r2SCAN gives HfRh5Al4 (space group P4/mmm) a real part ε1 of the complex permittivity for 633 nm light of -1.1 and an imaginary dielectric function ε2(633 nm) of 16.
r2SCAN gives Y4Mg3Pt2 (space group P2/m) a real part ε1 of the complex permittivity for 633 nm light of -3.6 and an imaginary dielectric function ε2(633 nm) of 14.
r2SCAN gives Ta4ZnSiC2 (space group P-6m2) a real part ε1 of the complex permittivity for 633 nm light of 1.9 and an imaginary dielectric function ε2(633 nm) of 19.
r2SCAN predicts that YTiC2 (space group P63/mmc) has a real part ε1 of the complex permittivity for 633 nm light of 3.7 and an imaginary dielectric function ε2(633 nm) of 8.2.